- YCuIn3 (space group Fmm2): PET-MAD-S 1.6 (machine-learned potential) highest zone-centre vibration of the computed cell 259.1 cm⁻¹
- YWN3 (space group #6): PET-OMat-S (machine-learned potential) bulk modulus 115 GPa
- SrMgAu2Ga2 (space group #164): DFT (r2SCAN) energy of formation -0.6 eV/atom
- BiSb7Te12 (space group C2/m), electrons: r2SCAN+SOC (remark: The undoped crystal's own electrons and holes change the coefficient by 10 μV/K or more up to 10¹⁸ per cm³ at 300 K, up to 10¹⁹ at 600 K and up to 10²⁰ at 900 K, and the second set's often at heavier doping and lower temperature too. Those values, of which some even have their sign reversed, hang on the gap, and on giving electrons and holes the same relaxation time. r2SCAN usually makes a gap too narrow. In the DFT code and without spin-orbit coupling, HSE06 gives these bands a gap of 0.48 eV) Seebeck coefficient at 900 K (doping 1e+18 per cm³) 43 μV/K, Seebeck coefficient at 900 K (doping 1e+19 per cm³) 15 μV/K, Seebeck coefficient at 900 K (doping 1e+20 per cm³) -108 μV/K, Seebeck coefficient at 900 K (doping 1e+21 per cm³) -56 μV/K
- Ru6Al5P (space group Immm): HSEsol computed band gap 0.0 eV
- Sb2TlO4F (space group #12): DFT-PBEsol energy of formation -1.2 eV/atom
- Tl2Ra3O5Cl2 (space group #139): DFT (r2SCAN) states at the Fermi level 0.071 per eV per atom
- CsTl2SrCl5 (space group #71): r2SCAN+rVV10 computed band gap 4.5 eV
- V2F7 (space group #15): hybrid DFT (HSE06) electronic permittivity 2.31, refractive index 1.52, birefringence 0.027, reflectance below the gap 0.043, electronic polarisability 9.36 Å³ per formula unit
- BaTeO3 (space group #11), electrons: r2SCAN+SOC Seebeck coefficient at 300 K (doping 1e+18 per cm³) -656 μV/K, Seebeck coefficient at 300 K (doping 1e+19 per cm³) -458 μV/K, Seebeck coefficient at 300 K (doping 1e+20 per cm³) -260 μV/K, Seebeck coefficient at 300 K (doping 1e+21 per cm³) -71 μV/K
- RuRh3Ga4 (space group #123): DFT (r2SCAN) mean Bader basin volume (Ru) 16.2 Å³, mean Bader basin volume (Rh) 16.2 Å³, mean Bader basin volume (Ga) 10.7 Å³
- Sc3ZrN3 (space group Cm): DFT-PBEsol energy of formation -1.8 eV/atom
- α-La2S3: r2SCAN+rVV10 energy above hull 0.0 meV/atom, cohesive energy 6.08 eV/atom, density 4.98 g/cm³; vs lab value: density 4.9 g/cm³ (α, pycnometry); La2S3 (phase not stated): cohesive energy 6.04 eV per atom (heats of formation)
- CrAmTeO6 (space group #163): r2SCAN+U hole mass (in the ab plane) 22 m_e, hole mass (along c) 16 m_e
- FeB (space group #63): DFT (LDA) orbital moment of the most magnetic element 0.043 μB
- CdPbPAs (space group #24): PET-OMAD-S (machine-learned potential) (remark: without LO-TO splitting) top optical phonon 286 cm-1